## Fe$_2$SeS$_3$ [Pm, No. 6]
HSE06 results
optical dielectric constant: 11.0
RI: 3.32
birefringence: 0.439
below-gap reflectance: 0.288
electronic contribution to the polarizability: 15.7 Å³ per formula unit

## BaCaMgAs$_2$ [Cmc2$_1$, No. 36]
r2SCAN+rVV10 results
Ba RMS displacement per axis at 0 K: 0.042 Å
Ca RMS displacement per axis at 0 K: 0.052 Å
Mg RMS displacement per axis at 0 K: 0.058 Å
As RMS displacement per axis at 0 K: 0.044 Å

## (001) ruthenium monophosphide surface [P-1, No. 2]
r2SCAN results
work function: 4.7 eV

## La$_2$Zn$_4$In$_3$Al [P-4m2, No. 115]
r2SCAN results
plasma energy ħω_p: 4.52 eV
rms Fermi velocity ⟨v_F²⟩^(1/2): 7.56 ×10⁵ m/s
figure of merit ρ$_{0λ}$: 19.0 ×10⁻¹⁶ Ω m²
smallest principal plasma frequency: 3.88 eV
Drude plasma energy (maximum over directions): 4.80 eV
best-axis ρλ: 17.4 ×10⁻¹⁶ Ω m²

## C30H28S2 [P-1]
r2SCAN+rVV10 results
n(C 2p) per atom summed over filled states: 3.1
n(H 1s) per atom summed over filled states: 0.7
hydrogen 1s band centre (filled states only, valence band top at zero): -5.45 eV
n(S 3p) per atom summed over filled states: 3.9
sulfur 3p band centre (filled states only, valence band top at zero): -4.13 eV

## C$_{15}$H$_6$BrF$_4$N [P-1, No. 2]
r2SCAN+rVV10 results
magnitude of the Br quadrupole coupling constant: 632 MHz
highest pure quadrupole resonance frequency of bromine: 317 MHz

## (011) Sr$_2$HgTaO$_6$ surface [P-1, No. 2]
r2SCAN+D3 results
remark: perhaps lowered by a distortion
E$_{surf}$: 1.0 J/m²

## CaYCuSi$_3$ [Fmmm, No. 69]
r2SCAN results
remark: metallic, and in good metals electrons carry most of the heat
Pugh ratio (K/G): 1.34
v$_l$: 6.67 km/s
S-wave velocity V$_S$: 4.08 km/s
mean sound speed: 4.50 km/s
θ$_D$: 500 K
minimum lattice thermal conductivity κ$_{min}$: 1.1 W/(m K)

## TaNiIr2 [P4/mmm]
r2SCAN results
T$_C$: 244 K
mean-field ordering temperature: 279 K
paramagnetic Curie–Weiss temperature: 279 K
magnon bandwidth: 274 meV

## hexagonal mercuric oxide, Ge incorporated on the Hg sublattice, 1/12 substitution
r2SCAN results
remark: doubtful: it includes the strain energy of another functional's geometry
substitutional energy: -1.7 eV

## (100) CdBeS$_2$ surface [Pmc2$_1$, No. 26], outermost layer BeS, subsurface CdS, from the bulk band edges
r2SCAN results
surface electron affinity χ: 3.7 eV

## Pd$_{15}$P$_2$ [R-3, No. 148]
r2SCAN results
avg. Im ε$_{inter}$ for λ from 800 to 2500 nm: 47

## Nb2WMn [P4/mmm]
r2SCAN results
absorptive part of the interband relative permittivity at 0.5 eV: 63
absorptive part of the interband relative permittivity at 0.75 eV: 67
absorptive part of the interband relative permittivity at 1 eV: 67
absorptive part of the interband relative permittivity at 1.25 eV: 47
absorptive part of the interband relative permittivity at 1.5 eV: 41
absorptive part of the interband relative permittivity at 2 eV: 27

## NaYGeO4 [Pnma]
r2SCAN results
atomic volume: 14 Å³ per atom

## MnSc$_2$HfS$_6$ [R3, No. 146]
r2SCAN results
compression modulus: 84 GPa

## periclase (magnesium oxide), N incorporated on the O sublattice paired with an O vacancy
PBE0 results
remark: N_O–v_O(+5) may not be converged
(5+/2+) level relative to the valence band maximum: 0.49 eV

## Ni2Au3CuSn6 [P-31m]
PBEsol results
remark: doubtful: the average over energy may be far from the value at the Fermi level itself, and can even change the other way
electronic DOS in a window of about ±0.4 eV centered on the Fermi energy: 0.396 states/eV per atom

## pharmacolite (CaHAsO$_4$·2H$_2$O), holes
r2SCAN+SOC results
remark: The holes are so heavy that they may hop rather than move in bands, which the calculation assumes
maximum S²σ/τ at room temperature: 6.6 ×10¹⁰ W/(m K² s)
maximum S²σ/τ at 600 K: 7.2 ×10¹⁰ W/(m K² s)
maximum S²σ/τ at 900 K: 7.0 ×10¹⁰ W/(m K² s)

## Li$_7$TaO$_6$ [R3, No. 146]
r2SCAN results
temperature coefficient of the band gap at room temperature: -0.80 meV/K
ΔE$_g$(ZPR): -880 meV
band gap renormalization at room temperature: -999 meV
band gap shift ΔE$_g$ at room temperature relative to 0 K: -119 meV
orientationally averaged clamped-ion permittivity: 3.20

## seleninyl fluoride [P1, No. 1], P = 2 GPa
r2SCAN+D3(BJ) results
computed energy gap: 4.5 eV

## Cm2AgAl [Fm-3m]
r2SCAN results
ΔH$_f$: -0.2 eV/atom

## TiTa$_6$Rh [Amm2, No. 38]
r2SCAN results
modulus of elasticity in shear: 72.7 GPa
Young's modulus E: 195 GPa
ν: 0.34
theoretical density: 14.9 g cm⁻³
bulk modulus (K): 202 GPa
universal anisotropic index: 0.07

## TiMnPt$_2$ [P4/mmm, No. 123]
PBEsol+DMFT at 600 K with a fixed double counting results
DMFT magnetic-ion character of the band-edge states (lesser of the two edge values, 0 if there is no gap or a broad band defines it): 0.00 %
average long-lived magnetic moment of the Mn atoms from DMFT: 3.14 μ_B

## monolayer PtSe2 on Al(111)
r2SCAN+rVV10 results
unrelaxed work of adhesion: 0.676 J/m²
vertical distance between the monolayer and the surface: 2.581 Å
WF of the contact: 4.084 eV

## TiWAlC [P-6m2, No. 187], neutral Al vacancy (next to 6 Al and 6 W), 32-atom supercell, referenced to the pure elements
SevenNet-l3i5 (machine-learned potential) results
energy of formation: 2.0 eV

## CuZnGaSe$_3$ [Cm, No. 8], electrons
r2SCAN+SOC results
remark: The undoped crystal's own electrons and holes change the coefficient by 10 μV/K or more up to 10¹⁸ per cm³ at 600 K and up to 10¹⁸ at 900 K, and the second set's often at heavier doping and lower temperature too. Those values hang on the gap, and on giving electrons and holes the same relaxation time. r2SCAN usually makes a gap too narrow. HSE06 gives these bands a gap of 1.17 eV
thermoelectric power (TEP) at 900 K with doping of 1e+18 per cubic centimetre: -183 μV K⁻¹
thermoelectric power (TEP) at 900 K with doping of 1e+19 per cubic centimetre: -176 μV K⁻¹
thermoelectric power (TEP) at 900 K with doping of 1e+20 per cubic centimetre: -105 μV K⁻¹

## Li$_2$PaNpN$_4$ [I-4m2, No. 119]
r2SCAN shifted to the HSE06 gap results
static refractive index n(0): 2.72
optical dielectric constant: 7.42
refractive index at 589 nm: 3.06
long-wavelength refractive-index anisotropy: 0.141
refractive-index anisotropy at 589 nm: 0.261
absorption threshold for vertical transitions at α = 1 μm⁻¹: 2.15 eV

## cesium copper trichloride [C2/c, No. 15]
r2SCAN+U+rVV10 results
ΔH$_f$: -1.4 eV/atom

## Ti4WCo3 [P4/mmm]
r2SCAN results
elastic stiffness C11: 261 GPa
elastic stiffness C12: 135 GPa
elastic stiffness C13: 114 GPa
elastic stiffness C33: 266 GPa
elastic stiffness C44: 83.2 GPa
elastic stiffness C66: 80.5 GPa

## (100) Zr$_2$WSi$_2$ surface [P4/mbm, No. 127], outermost layer Zr, subsurface Si
r2SCAN results
directionally averaged tensile surface stress: 4.7 N/m

## CsGaAl$_2$I$_8$ [R-3, No. 148]
r2SCAN+rVV10 results
computed E$_g$ (direct): 3.51 eV
computed band gap in the presence of spin-orbit coupling: 3.29 eV

## uranyl selenate [P2$_1$/c, No. 14]
r2SCAN shifted to the HSE06 gap+SOC results
absorption threshold for vertical transitions at α = 1 μm⁻¹: 4.05 eV
computed onset energy in excess of the band gap E$_g$: 0.04 eV
absorption threshold for vertical transitions at α = 10 μm⁻¹: 4.49 eV
direct contribution to the absorption coefficient at 589 nm: 0.00 per μm
ideal PCE at 0.5 μm absorber thickness (direct transitions only): 0.0 %